{"compound": "holmium hydride oxide", "space_group": "F-43m", "method": "DFT (r2SCAN)", "shortest Ho–H bond length [Å]": 2.27, "shortest Ho–O bond length [Å]": 2.27}
{"compound": "C12H34Cl2N2O2", "space_group": "P-1", "method": "r²SCAN+rVV10", "effective mass of holes at 12° to the c-axis [m₀]": 9.9, "hole effective mass at 16° from [111] [m₀]": 26}
{"compound": "PdAg4Au", "space_group": "C2/m", "method": "DFT (r2SCAN)", "Im ε_inter at ħω = 3 eV": 6.5, "Im ε_inter at ħω = 5 eV": 4.2}
{"compound": "ZnNi2Ti2", "space_group": "Immm", "method": "DFT (r2SCAN)", "closest Ni–Ni contact distance [Å]": 2.28, "shortest Ni–Zn bond length [Å]": 2.40, "shortest Ti–Ni bond length [Å]": 2.46}
{"compound": "lithium dihydrogen phosphite", "space_group": "Pna2_1", "method": "DFT (r2SCAN)", "Kurtz–Perry effective second-harmonic generation coefficient d_KP [pm/V]": 0.23, "largest second-harmonic generation d coefficient for all-parallel polarisations [pm/V]": 0.46, "Miller's delta [pm/V]": 0.098}
{"compound": "WCl3", "space_group": "P1", "method": "r²SCAN+U+rVV10", "rms atomic displacement of tungsten per Cartesian direction at 0 K [Å]": 0.034, "rms atomic displacement of chlorine per Cartesian direction at 0 K [Å]": 0.056}
{"compound": "CdSiN2", "space_group": "I-42d", "system": "(001) plane strained biaxially by -2.4%", "method": "DFT (r2SCAN)", "out-of-plane strain normal to (001) [%]": 3.219}
{"compound": "Sr4SbAsO", "space_group": "I4mm", "system": "evaluated at temperature T = 300 K", "method": "r²SCAN+rVV10", "frequency at 50% cumulative lattice thermal conductivity for 100 nm grains [cm⁻¹]": 67, "frequency at 90% cumulative lattice thermal conductivity for 100 nm grains [cm⁻¹]": 223}
{"compound": "Hg2Ge2AsP3", "space_group": "C2", "system": "self-trapped electron", "method": "DFT (r2SCAN)", "remark": "no self-trapped carrier was found", "trapping energy [eV]": 0.00}
{"compound": "Mn2Se3", "space_group": "C2/m", "method": "DFT (r2SCAN)", "bulk modulus [GPa]": 44}
{"compound": "AlGa2", "space_group": "P4/mmm", "method": "DFT (PBEsol)", "remark": "without LO-TO splitting", "top zone-centre optical mode [cm⁻¹]": 248}
{"compound": "Pb3Zr5Sb", "space_group": "P6_3/mcm", "system": "121Sb Mössbauer effect", "method": "DFT (r2SCAN)", "antimony isomer shift referenced to InSb [mm/s]": 1.04, "e²qQ for Sb [mm/s]": -10.50, "V_zz at the Sb nucleus [×10²¹ V/m²]": 24.0, "EFG asymmetry parameter η at the Sb site": 0.00}
{"compound": "Al4ZnAg3La2", "space_group": "P-4m2", "method": "DFT (r2SCAN)", "remark": "metallic, and in good metals electrons carry most of the heat", "Pugh's ratio B/G": 2.10, "longitudinal sound velocity v_L [km/s]": 4.67, "sound velocity v_T (shear mode) [km/s]": 2.52, "average sound velocity [km/s]": 2.81, "Debye temperature θ_D [K]": 303, "minimum lattice thermal conductivity κ_min [W/m-K]": 0.71}
{"compound": "CsCePo2", "space_group": "R-3m", "method": "r²SCAN+rVV10", "V_zz at the Cs nucleus [×10²¹ V/m²]": -7.38, "EFG asymmetry parameter η at the Cs site": 0.00, "Cs quadrupolar coupling constant C_Q (absolute value) [MHz]": 0.612, "highest Cs NQR frequency [MHz]": 0.131, "V_zz at the Po nucleus [×10²¹ V/m²]": 0.55, "EFG asymmetry parameter η at the Po site": 0.12}
{"compound": "Ga2ZnCuY", "space_group": "I-4m2", "method": "DFT (r2SCAN)", "intraband plasma frequency [eV]": 6.21, "rms Fermi velocity ⟨v_F²⟩^(1/2) [×10⁵ m/s]": 9.03, "figure of merit ρ_0λ [×10⁻¹⁶ Ω m²]": 12.1, "minimum plasma energy ħω_p [eV]": 5.75, "ω_p,max [eV]": 7.04, "best-axis ρλ [×10⁻¹⁶ Ω m²]": 9.51}
{"compound": "ordered Mg0.25Hg0.75Te", "space_group": "P-43m", "system": "mercury-site lanthanum, growth conditions most conducive to defect formation", "method": "r²SCAN+rVV10 with HSE06 band edges", "defect formation enthalpy with the Fermi energy at midgap [eV]": 1.17}
{"compound": "InSr3P", "space_group": "C2/m", "method": "r²SCAN+rVV10", "intraband plasma frequency [eV]": 1.52, "rms Fermi velocity ⟨v_F²⟩^(1/2) [×10⁵ m/s]": 3.08, "figure of merit ρ_0λ [×10⁻¹⁶ Ω m²]": 72.1, "minimum plasma energy ħω_p [eV]": 0.50, "ω_p,max [eV]": 2.41, "best-axis ρλ [×10⁻¹⁶ Ω m²]": 30.7}
{"compound": "SrCaZnAs2", "space_group": "Cmc21", "method": "r²SCAN + spin-orbit coupling", "split-off energy Δ_so [eV]": 0.26, "valence-band spin splitting Δ_v [meV]": 7, "spin-splitting coefficient α_VB [eV Å]": 0.32, "CB spin splitting [meV]": 0.00, "SOC-induced spin-splitting parameter α (conduction band) [eV Å]": 0.05}
{"compound": "C12H12Cl4N2Pt", "space_group": "P-1", "method": "r²SCAN+rVV10", "a-axis hole mass m_h,a [m₀]": 7.6}
{"compound": "ZnZrMg", "space_group": "P4/nmm", "method": "DFT (PBEsol)", "N(E) within ~0.2 eV of E_F [states/eV per atom]": 0.560}
{"compound": "SnBe2O4", "space_group": "R-3", "method": "hybrid DFT (HSE06)", "computed energy gap [eV]": 4.3}
{"compound": "HfMgN2(10-17)", "space_group": "R-3m", "system": "half a layer of Mg termination above N, from the bulk band edges", "method": "hybrid DFT (HSE06)", "surface EA [eV]": 2.0}
{"compound": "CdCuCe", "space_group": "P-62m", "method": "rMS-RPBEl", "remark": "doubtful: it includes the strain energy of another functional's geometry", "formation energy from the elements [eV/atom]": -0.2}
{"compound": "CaAsP", "space_group": "Pm", "system": "evaluated at temperature T = 600 K", "method": "DFT (r2SCAN)", "frequency at 50% cumulative lattice thermal conductivity for 100 nm grains [cm⁻¹]": 75, "frequency at 90% cumulative lattice thermal conductivity for 100 nm grains [cm⁻¹]": 166}